{"formula": "AgAl₃As₂Se₂", "sg": "P4̄m2", "xc": "r2SCAN", "heat capacity per unit mass at constant volume and 298 K [kJ/(kg K)]": 0.363}
{"formula": "TaWMo₂", "sg": "Imm2", "xc": "r2SCAN", "Bader volume averaged over Ta sites [Å³]": 14.7, "Bader volume averaged over W sites [Å³]": 17.8, "Bader volume averaged over Mo sites [Å³]": 16.1}
{"formula": "Au₅In", "sg": "Cmmm", "xc": "r2SCAN", "free-carrier plasma frequency [eV]": 7.80, "square root of the mean-square Fermi velocity [×10⁵ m/s]": 12.1, "bulk resistivity × electron mean free path [×10⁻¹⁶ Ω m²]": 10.1, "smallest intraband plasma frequency [eV]": 7.40, "maximum plasma frequency [eV]": 8.12, "figure of merit ρλ along the optimal transport axis [×10⁻¹⁶ Ω m²]": 9.18}
{"formula": "ordered W₀.₅Mo₀.₅Se₂", "sg": "P6̄m2", "case": "valence-band holes", "xc": "r2SCAN with spin–orbit coupling", "remark": "The undoped crystal's own electrons and holes change the coefficient by 10 μV/K or more up to 10¹⁸ per cm³ at 900 K, and the second set's often at heavier doping and lower temperature too. Those values hang on the gap, and on giving electrons and holes the same relaxation time. r2SCAN usually makes a gap too narrow. HSE06 gives these bands a gap of 1.27 eV", "absolute Seebeck coefficient S(T = 600 K) at doping level N = 1e+18 cm⁻³ [μV K⁻¹]": 608, "absolute Seebeck coefficient S(T = 600 K) at doping level N = 1e+19 cm⁻³ [μV K⁻¹]": 410, "absolute Seebeck coefficient S(T = 600 K) at doping level N = 1e+20 cm⁻³ [μV K⁻¹]": 216, "absolute Seebeck coefficient S(T = 600 K) at doping level N = 1e+21 cm⁻³ [μV K⁻¹]": 61}
{"formula": "CrIrSbO₆", "sg": "P4₂nm", "case": "Mössbauer signal from 193Ir nuclei", "xc": "r2SCAN", "chemical isomer shift of Ir relative to iridium metal [mm/s]": -1.10}
{"formula": "Cs2RbInP2", "sg": "Ibam", "case": "In on Rb's site", "xc": "DD-RSH-CAM", "remark": "further charges may be stable", "charge-state transition level (2+/0) referenced to the VBM [eV]": 0.67, "charge-state transition level (2+/0) under the CBM [eV]": 1.25}
{"formula": "Cr₅Si", "sg": "Cmmm", "xc": "r2SCAN", "density ρ [g/cc]": 6.50}
{"formula": "K₂AgCdBr₅", "sg": "Cmc2₁", "xc": "r2SCAN+rVV10 shifted to the HSE06 gap", "refractive index n along [100] at λ = 589 nm": 1.90, "refractive index at 589 nm for light polarized along b": 1.90, "refractive index at 589 nm for light polarized along c": 1.91}
{"formula": "V₄WRh", "sg": "C2/m", "xc": "r2SCAN", "wavelength of the reflectance dip [nm]": 440, "minimum reflectance of the dip [%]": 57}
{"formula": "PtS2", "sg": "R-3m", "case": "(0001) surface, ending in S over Pt, from the bulk band edges", "xc": "HSE06", "E_vac − E_VBM [eV]": 6.67}
{"formula": "C₂H₆Cl₅TaTe", "sg": "Cmc2₁", "case": "P = 1 GPa", "xc": "r2SCAN+D3(BJ)", "hole effective mass (harmonic mean over directions) [m_e]": 1.532}
{"formula": "baddeleyite-type HfO₂", "xc": "PBEsol", "lowest ω_opt(Γ) (< 0 if imaginary) [cm^-1]": 116.0, "average κ_L at 300 K [W/(m K)]": 12.32, "average κ_L at 300 K (isotopically pure) [W/(m K)]": 12.36, "lab value": "thermal conductivity 1.67 W/(m K) (monoclinic, 311 K)"}